Computed values

When the calcium copper plutonium oxide CaCuPu₂O₈ [#65] is calculated with HSE06 hybrid DFT, the computed electronic band gap is 2.23 eV.
When 1T-CrTe2 [P-3m1] is calculated with r2SCAN+rVV10, the computed electronic band gap is 0.00 eV.